First-principles data

We ran DFT-r2SCAN on rhombohedral Ag4InF8 (silver indium fluoride) in R-3m and found that its d ln μ/d ln V of the magnetic moment μ is 0.02 and its bulk modulus of elasticity is 24.8 GPa.